CaBaSiS4 (P2_1/m, No. 11) / r2SCAN+rVV10 shifted to the HSE06 gap / refractive index n (λ → ∞) 2.17 / electronic dielectric constant 4.72 / n at 589 nm 2.25 / zero-frequency electronic birefringence Δn(0) 0.045 / birefringence at 589 nm 0.048 / ν_d 22
KNpF8 (P4/nmm) / r2SCAN shifted to the HSE06 gap+SOC / refractive index n (λ → ∞) 1.86 / electronic dielectric constant 3.45 / n at 589 nm 1.98 / zero-frequency electronic birefringence Δn(0) 0.016 / birefringence at 589 nm 0.010 / ν_d 6.4
Fe10O11F9 (Pm, No. 6) / r2SCAN+U shifted to the HSE06 gap / refractive index n (λ → ∞) 2.18 / electronic dielectric constant 4.77 / n at 589 nm 2.69 / zero-frequency electronic birefringence Δn(0) 0.371 / birefringence at 589 nm 1.343 / energy at which direct absorption first reaches 1 per micrometre 2.03 eV
CdCs2Cl3F (Immm, No. 71) / r2SCAN+rVV10 shifted to the HSE06 gap / refractive index n (λ → ∞) 1.67 / electronic dielectric constant 2.80 / n at 589 nm 1.70 / zero-frequency electronic birefringence Δn(0) 0.046 / birefringence at 589 nm 0.050 / ν_d 45
SnPb2Cs3Cl9 (P-3m1, No. 164) / r2SCAN shifted to the HSE06 gap+SOC / refractive index n (λ → ∞) 2.09 / electronic dielectric constant 4.37 / n at 589 nm 2.29 / zero-frequency electronic birefringence Δn(0) 0.000 / birefringence at 589 nm 0.006 / energy at which direct absorption first reaches 1 per micrometre 1.27 eV
YPbF5 (C2/c, No. 15) / r2SCAN shifted to the HSE06 gap / refractive index n (λ → ∞) 1.70 / electronic dielectric constant 2.89 / n at 589 nm 1.72 / zero-frequency electronic birefringence Δn(0) 0.018 / birefringence at 589 nm 0.018 / ν_d 52
Ca3SiO4Cl2 (P2_1/c, No. 14) / r2SCAN shifted to the HSE06 gap / refractive index n (λ → ∞) 1.68 / electronic dielectric constant 2.83 / n at 589 nm 1.70 / zero-frequency electronic birefringence Δn(0) 0.019 / birefringence at 589 nm 0.020 / ν_d 54
CuZnAuO4 (Imma) / r2SCAN shifted to the HSE06 gap / refractive index n (λ → ∞) 2.48 / electronic dielectric constant 6.15 / n at 589 nm 3.11 / zero-frequency electronic birefringence Δn(0) 0.676 / birefringence at 589 nm 0.634 / energy at which direct absorption first reaches 1 per micrometre 1.91 eV
C10H14B2CdCl4N2O4 (P-1) / r2SCAN+rVV10 shifted to the HSE06 gap / refractive index n (λ → ∞) 1.76 / electronic dielectric constant 3.09 / n at 589 nm 1.80 / zero-frequency electronic birefringence Δn(0) 0.240 / birefringence at 589 nm 0.266 / ν_d 28
NpBa2Rb3Se6 (C2/m, No. 12) / r2SCAN+rVV10 shifted to the HSE06 gap / refractive index n (λ → ∞) 2.33 / electronic dielectric constant 5.44 / n at 589 nm 2.23 / zero-frequency electronic birefringence Δn(0) 0.123 / birefringence at 589 nm 0.211 / energy at which direct absorption first reaches 1 per micrometre 1.33 eV
GdS2H (P2_1/m, No. 11) / r2SCAN shifted to the HSE06 gap / refractive index n (λ → ∞) 2.31 / electronic dielectric constant 5.35 / n at 589 nm 2.43 / zero-frequency electronic birefringence Δn(0) 0.094 / birefringence at 589 nm 0.117 / ν_d 15
C10H12N2OS2 (P-1, No. 2) / r2SCAN+rVV10 shifted to the HSE06 gap / refractive index n (λ → ∞) 1.96 / electronic dielectric constant 3.83 / n at 589 nm 2.11 / zero-frequency electronic birefringence Δn(0) 0.759 / birefringence at 589 nm 1.036 / energy at which direct absorption first reaches 1 per micrometre 3.26 eV